DFT results

ensemble Monte Carlo (on r²SCAN's valleys corrected by HSE06) predicts that tetragonal CdZn$_{4}$O$_{5}$ (I$\bar{4}$m2, #119) has an electron drift mobility in the field direction from Monte Carlo simulation of 630 cm² V⁻¹ s⁻¹ and a transient electron drift velocity averaged over the initial 50 nm at 300 kV/cm of 2.99 10⁷ cm/s.